Calculated properties

Calculations on orthorhombic Ca2VN3 (space group Cmc21, #36) with PBE yield a unit cell volume (Z = 4) of 366.5 Å³. Calculations on Sr2H3Br (space group P-3m1) with SOGGA yield a unit cell volume of 103.3 Å³ and a number of atoms in the cell of 6. With PBEsol, we obtain for orthorhombic ordered W0.5Mo0.5Rh (space group Cmmm, #65) a unit cell volume of 114.8 Å³, a number of atoms in the cell of 8 and a volume per atom of 14.35 Å³. Calculations on Be5O2N2 (space group P63/mmc) with PBE yield a unit cell volume of 126.0 Å³ and a number of atoms in the cell of 18. Calculations on CuAl2SbO6 (space group P-1) with r2SCAN+rVV10 yield a unit cell volume (Z = 8) of 798.4 Å³. With r2SCAN, we obtain for ZnB6N6 (space group Pmm2) a unit cell volume of 289.1 Å³ and a number of atoms in the cell of 26. With r2SCAN+rVV10, we obtain for Mg2HfS4 (space group Cmmm) a unit cell volume of 279.3 Å³ and a number of atoms in the cell of 14. With r2SCAN, we obtain for monoclinic Cd2Pb2P3Sb (space group C2, #5) a unit cell volume of 467.4 Å³, a number of formula units Z of 2 and a volume per atom of 29.21 Å³. With SevenNet-l3i5 (machine-learned potential), we obtain for orthorhombic MgGeP2 (magnesium germanium phosphide) (space group Pna21, #33) a unit cell volume of 362.2 Å³, a number of formula units Z of 4 and a volume per atom of 22.64 Å³. Calculations on orthorhombic LiMgVO4 (space group Cmcm, #63) with r2SCAN+rVV10 yield a unit cell volume (28 atoms) of 296.5 Å³. With PBEsol, we obtain for tetragonal ZrTiN2 (space group P4/mmm, #123) a unit cell volume of 42.84 Å³ and a number of formula units Z of 1. Calculations on monoclinic PtSb (space group P21/m, #11) with r2SCAN yield a unit cell volume of 80.04 Å³, a number of atoms in the cell of 4 and a volume per atom of 20.01 Å³. Calculations on tetragonal CoCu (space group P4/nmm, #129) with EAM (force field) yield a unit cell volume (4 atoms) of 46.06 Å³ and a volume per atom of 11.51 Å³. With PBEsol, we obtain for GaSb (gallium antimonide) a unit cell volume of 232.6 Å³ and a number of formula units Z of 4. With EAM (force field), we obtain for hexagonal Mg2Ni (remark: doubtful: it relaxed to a cell whose proportions differ from the given one's by over 8%) a unit cell volume of 345.5 Å³ and a number of atoms in the cell of 18. Calculations on tetragonal Fe4Co5 (space group I4/mmm, #139) with GAM yield a unit cell volume (Z = 2) of 210.7 Å³ and a volume per atom of 11.71 Å³. Calculations on tetragonal AuIn2Sn (space group I-4m2, #119) with PBEsol yield a unit cell volume of 182.9 Å³ and a number of atoms in the cell of 8. Calculations on tetragonal Hg2SSe (space group P-4m2, #115) with r2SCAN+rVV10 yield a unit cell volume of 109.9 Å³ and a number of formula units Z of 1. With r2SCAN+rVV10, we obtain for hexagonal Al2Te3 (aluminum telluride) (space group P61, #169) a unit cell volume of 960.0 Å³, a number of atoms in the cell of 30 and a volume per atom of 32.00 Å³. Calculations on rhombohedral BaMg4GeSb2 (space group R3m, #160) with HSEsol yield a unit cell volume (hexagonal axes, Z = 3) of 679.4 Å³. Calculations on hexagonal Ag3Sb (space group P-6m2, #187) with AM05 yield a unit cell volume of 76.79 Å³ and a number of formula units Z of 1. Calculations on Pd (palladium) with LDA yield a unit cell volume (4 atoms) of 56.24 Å³. With r2SCAN, we obtain for orthorhombic BaAgO2 (space group Cmcm, #63) a unit cell volume of 289.6 Å³ and a number of atoms in the cell of 16. Calculations on hexagonal Mn6IrNi (space group P-6m2, #187) with r2SCAN yield a unit cell volume (8 atoms) of 87.49 Å³.